{"compound": "tetrahedrite Cu12Sb4S13", "method": "r2SCAN", "free-carrier plasma energy without interband screening [eV]": 0.96, "energy of the lowest-lying plasmon [eV]": 19.04, "solar-weighted absorptance of an optically thick sample [%]": 70, "T_vis of a 10 nm film [%]": 48, "average interband dielectric loss factor ε″ over the 800–2500 nm band": 3.6}